Simulation summary

NbLi2O3 (C2/m) by r²SCAN + SOC (remark: The undoped crystal's own electrons and holes change the coefficient by 10 μV/K or more up to 10¹⁸ per cm³ at 600 K and up to 10¹⁹ at 900 K, and the second set's often at heavier doping and lower temperature too. Those values hang on the gap, and on giving electrons and holes the same relaxation time. r2SCAN usually makes a gap too narrow. HSE06 gives these bands a gap of 1.64 eV) => undoped Seebeck coefficient (600 K) -31 μV/K, undoped Seebeck coefficient (900 K) -16 μV/K